Na3Bi2SbS6 [C2/m, no. 12] by DFT-r2SCAN => first-neighbor distance r(Sb–S) 2.78 Å, first-neighbor distance r(Bi–S) 2.81 Å, first-neighbor distance r(Na–S) 2.90 Å